Simulation summary

B20 RuGe / MACE-MPA-0 (machine-learned potential) / unit cell volume: 117.0 Å³ / number of formula units Z: 4 / volume per atom: 14.63 Å³
La2RhPt3Al4 (P-4m2) / DFT-r2SCAN / unit cell volume: 192.3 Å³ / number of formula units Z: 1 / volume per atom: 19.23 Å³
T′-Nd2CuO4 (I4/mmm) / DFT-PBE / unit cell volume (14 atoms): 195.2 Å³ / volume per atom: 13.94 Å³
TaO2 (P2_1/c) / DFT-r2SCAN / unit cell volume (12 atoms): 139.9 Å³
ScSn3N4 (Pm-3m) / DFT-r2SCAN / unit cell volume (8 atoms): 108.1 Å³ / volume per atom: 13.51 Å³
Sb2Ga2PAs3 (R3m) / MACE-MPA-0 (machine-learned potential) / unit cell volume (hexagonal axes): 688.3 Å³ / number of formula units Z: 3
CsRb3Gd4Se8 (R-3m) / DFT-r2SCAN / unit cell volume (hexagonal axes): 1533 Å³ / number of atoms in the cell: 48 / volume per atom: 31.95 Å³
AlNbCSi (R3m) / SevenNet-l3i5 (machine-learned potential) (remark: doubtful: it relaxed to a cell whose proportions differ from the given one's by over 8%) / unit cell volume (hexagonal axes): 158.9 Å³ / number of atoms in the cell: 12